CGeO4 (C2, no. 5) | LDA | unit cell volume (Z = 4): 308.3 Å³
KAsSeS (Cm) | rev-vdW-DF2 | cell volume V (Z = 2): 223.5 Å³